First-principles data

At the DFT (PBEsol) level, MoAu3Zn2 (space group P4/mmm) shows a unit cell volume of 92.87 Å³, a number of atoms in the cell of 6 and a volume per atom of 15.48 Å³. According to r2SCAN meta-GGA, Ca5NiZn2 (space group Fmmm) has a unit cell volume (Z = 8) of 1783 Å³. According to DFT-LDA, TiNbMo2 (space group Fm-3m) has a unit cell volume (16 atoms) of 247.4 Å³ and a volume per atom of 15.46 Å³. According to TPSS, TaNbV₂C₂ (space group P3m1, trigonal) has a unit cell volume of 74.90 Å³ and a number of formula units Z of 1. According to DFT (PBE), Li2ZrS3 (space group C2/m) has a unit cell volume (Z = 4) of 433.7 Å³. According to r2SCAN meta-GGA, SnSi6CGe6 (space group R3m) has a unit cell volume (hexagonal axes, Z = 3) of 869.7 Å³. According to r2SCAN meta-GGA, ZrNb4 (space group C2/m) has a unit cell volume of 189.0 Å³, a number of atoms in the cell of 10 and a volume per atom of 18.90 Å³. At the DFT (PBE) level, strontium zirconium oxide (space group Pnma, orthorhombic) shows a unit cell volume of 283.4 Å³ and a number of atoms in the cell of 20. According to revPBE, scheelite-type europium(II) tungstate has a unit cell volume (24 atoms) of 366.5 Å³. According to r2SCAN meta-GGA, PrNi₂Si₂ (space group I4/mmm, tetragonal) has a unit cell volume (10 atoms) of 158.4 Å³. According to PET-OMat-S (machine-learned potential), Cs₆CuAgO₂ (space group P-6m2, hexagonal) has a unit cell volume of 426.8 Å³ and a number of formula units Z of 1. According to HSE06+D3, C₆H₂F₄O₂ (space group P2₁/c, monoclinic) has a unit cell volume (28 atoms) of 299.5 Å³ and a volume per atom of 10.70 Å³. At the rev-vdW-DF2 level, HfSnPt2Se8 (space group C2/m) shows a unit cell volume of 556.2 Å³ and a number of atoms in the cell of 24. According to r2SCAN meta-GGA, BaFe₂Al₉ (space group P6/mmm, hexagonal) has a unit cell volume (Z = 1) of 217.0 Å³. According to DFT (PBEsol), manganese monosulfide (space group Fm-3m, cubic) has a unit cell volume (Z = 4) of 126.9 Å³ and a volume per atom of 15.86 Å³. According to WC, LaYV2O8 (space group I-4m2) has a unit cell volume (24 atoms) of 338.4 Å³ and a volume per atom of 14.10 Å³.